{"formula": "RhSb", "sg": "Pnma", "xc": "r²SCAN", "bulk modulus K [GPa]": 147}
{"formula": "Sr2Pd6SiB", "sg": "R-3m", "xc": "r²SCAN", "bulk modulus K [GPa]": 113}
{"formula": "C14H8CuN6O2", "sg": "P-1", "xc": "r²SCAN+rVV10", "bulk modulus K [GPa]": 16}
{"formula": "Pt2AgAu", "sg": "R3m", "xc": "r²SCAN", "bulk modulus K [GPa]": 192}
{"formula": "Cs2SrCdI6", "sg": "R3", "xc": "r²SCAN+rVV10", "bulk modulus K [GPa]": 9}
{"formula": "A15 Mo3Ga", "xc": "r²SCAN", "bulk modulus K [GPa]": 244}
{"formula": "AgRu(SO4)2", "sg": "C2/m", "xc": "r²SCAN", "bulk modulus K [GPa]": 53}
{"formula": "Rb8SnO6", "sg": "P63cm", "xc": "r²SCAN", "bulk modulus K [GPa]": 28}
{"formula": "Mg4Cu", "sg": "I4/m", "xc": "r²SCAN", "bulk modulus K [GPa]": 48}
{"formula": "PdAu6Zn", "sg": "I4/mmm", "xc": "r²SCAN", "bulk modulus K [GPa]": 150}
{"formula": "VRu3P2", "sg": "Pmc21", "xc": "r²SCAN", "bulk modulus K [GPa]": 242}
{"formula": "SrCuAg", "sg": "P-6m2", "xc": "r²SCAN", "bulk modulus K [GPa]": 47}
{"formula": "Ba4Pb2Zn4B14O31", "sg": "P1", "xc": "r²SCAN", "bulk modulus K [GPa]": 57}
{"formula": "VMo2S4", "sg": "C2/m", "xc": "r²SCAN", "bulk modulus K [GPa]": 98}
{"formula": "Hf3Se4", "sg": "P63/m", "xc": "r²SCAN", "bulk modulus K [GPa]": 68}
{"formula": "TaSb3O8", "sg": "Pc", "xc": "r²SCAN", "bulk modulus K [GPa]": 91}
{"formula": "Ti3W4B8", "sg": "P42mc", "xc": "r²SCAN", "bulk modulus K [GPa]": 307}
{"formula": "WMoCr2", "sg": "P4/mmm", "xc": "r²SCAN", "bulk modulus K [GPa]": 262}
{"formula": "Cs2NaVO4", "sg": "P21/m", "xc": "r²SCAN+rVV10", "bulk modulus K [GPa]": 40}
{"formula": "Ta4CoSi", "sg": "I422", "xc": "r²SCAN", "bulk modulus K [GPa]": 228}
{"formula": "La3YIn2", "sg": "Pmc21", "xc": "r²SCAN", "bulk modulus K [GPa]": 43}
{"formula": "Mn2Ti3Nb(PO4)6", "sg": "R3", "xc": "r²SCAN+U", "bulk modulus K [GPa]": 132}
{"formula": "Sc5Se6", "sg": "C2/m", "xc": "r²SCAN", "bulk modulus K [GPa]": 74}
{"formula": "C12H8CdN4O2", "sg": "P21/c", "xc": "r²SCAN+rVV10", "bulk modulus K [GPa]": 18}